Simulation summary

Mn5VTa4 [P4/mmm], (001) biaxial strain, ε = +2%
functional: GGA-PBEsol
density of states within about 0.2 eV of the Fermi level: 0.342 states/eV per atom
energy relative to the unstrained cell: 18.07 meV/atom
mean in-plane stress, positive in tension: 10.43 GPa

AuV8Nb3 [P3m1]
functional: r²SCAN
energy of formation: 0.0 eV per atom

superhydrous phase B (Mg10Si3O18H4) [Pnnm]
functional: r2SCAN shifted to the HSE06 gap
refractive index at 589 nm (along a): 1.66
refractive index at 589 nm (along b): 1.66
refractive index at 589 nm (along c): 1.65

Al2Ge2O7 [C2/c], conduction electrons
functional: r2SCAN + SOC
highest power factor over relaxation time (300 K): 2.6 ×10¹⁰ W/(m K² s)
highest power factor over relaxation time (600 K): 7.3 ×10¹⁰ W/(m K² s)
highest power factor over relaxation time (900 K): 13 ×10¹⁰ W/(m K² s)

Al2GaAs3 [Cc]
functional: HSE
theoretical band gap: 2.1 eV

amorphous Ta0.6Zn0.4O1.63N0.18 on Ge
functional: dielectric-dependent PBE0
remark: a learned potential made the glass; this method failed its lab check
theoretical insulator gap: 5.024 eV

CaNbGe3 [P63/mmc]
functional: r²SCAN
resistivity times mean free path along worst axis: 31.2 ×10⁻¹⁶ Ω m²

V6Sr8O19 [C2]
functional: r2SCAN+U
bulk modulus: 141 GPa

NH4FeMo2O8 [Pnma]
functional: r2SCAN+U
largest atomic moment: 4.03 μB
magnetisation: 0.00 T
lead of parallel spins over the best other order: -3 meV per magnetic atom

TaCoNiRu [Pmmm]
functional: r²SCAN
elastic constant (C11): 314 GPa
elastic constant (C12): 222 GPa
elastic constant (C13): 156 GPa
elastic constant (C22): 376 GPa
elastic constant (C23): 192 GPa
elastic constant (C33): 335 GPa

BiCdNa [P63mc]
functional: r2SCAN+rVV10
nearest neighbours (Cd–Bi): 2.97 Å
nearest neighbours (Na–Cd): 3.19 Å

alpha-aluminum oxide, pair made of hafnium incorporated on the aluminum sublattice and an oxygen-site vacancy
functional: r²SCAN
lowest energy found relative to the nearest pair (charge +3, 3.22 Å apart): -0.35 eV
lowest energy found relative to the nearest pair (charge +3, 3.43 Å apart): -0.36 eV
lowest energy found relative to the nearest pair (charge +3, 3.56 Å apart): -0.36 eV
lowest energy found relative to the nearest pair (charge +3, 3.86 Å apart): -0.37 eV
lowest energy found relative to the nearest pair (charge +3, 4.16 Å apart): -0.53 eV
lowest energy found relative to the nearest pair (charge +3, 4.33 Å apart): -0.53 eV

Rb3ZrS3 [C2/m]
functional: r2SCAN+rVV10 shifted to the HSE06 gap
refractive index at long wavelengths: 2.21
electronic permittivity: 4.87
refractive index at 589 nm: 2.07
birefringence at long wavelengths: 0.496
birefringence at 589 nm: 0.732
onset of direct absorption at 1 per μm: 1.08 eV

AlCu2Eu [R-3m]
functional: HSE12s
remark: without LO-TO splitting
top optical phonon: 298 cm⁻¹

Pb (001)–YF3 (111) interface
functional: r2SCAN+rVV10 with HSE06 band edges
electron barrier: 4.08 eV

Tl4Mg2Na5 [P2/m]
functional: r²SCAN
unscreened plasma energy of free electrons: 4.62 eV
least unscreened plasma energy over polarisations: 3.00 eV
lowest plasmon: 9.23 eV
plasmonic quality −ε1/ε2 at 633 nm: 0.98
sunlight absorbed by an opaque piece: 27 %
daylight through a 10 nm film: 39 %

Ir2NiYB [P4/mmm]
functional: r²SCAN
remark: metallic, and in good metals electrons carry most of the heat
bulk over shear modulus: 2.38
longitudinal sound speed: 5.05 km/s
transverse sound speed: 2.62 km/s
mean sound speed: 2.94 km/s
Debye temperature: 361 K
minimum lattice thermal conductivity: 0.98 W/(m K)

Cd2Li2TlRbTe4 [C222]
functional: r²SCAN
mean electronic relative permittivity: 6.827
long-wavelength refractive index (mean over directions): 2.613

CuNiMg4 [P4/mcc]
functional: r²SCAN
states at the Fermi level per eV per atom of its element (Ni 3d): 0.43
states at the Fermi level per eV per atom of its element (Cu 3d): 0.059

GaCd5Mn2 [Pbam]
functional: HSE
theoretical band gap: 0.0 eV

PbCd3C4O12 [R32]
functional: r2SCAN shifted to the HSE06 gap
refractive index at long wavelengths: 1.78
electronic permittivity: 3.18
refractive index at 589 nm: 1.81
birefringence at long wavelengths: 0.186
birefringence at 589 nm: 0.200
Abbe number: 41

Bi2ZnY5 [Pnma]
functional: r2SCAN+rVV10
net spin moment (with spin-orbit coupling): 1.00 μB per formula unit

In12AgMg3 [P4/mmm]
functional: r²SCAN
elastic constant (C11): 60.0 GPa
elastic constant (C12): 40.9 GPa
elastic constant (C13): 38.9 GPa
elastic constant (C33): 62.0 GPa

BaB2SnO6 [R-3]
functional: GGA-PBEsol
lowest optical phonon at the zone centre (negative if imaginary): 89.58 cm⁻¹
mean electronic relative permittivity: 3.304
long-wavelength refractive index (mean over directions): 1.818
birefringence (extraordinary less ordinary index): -0.124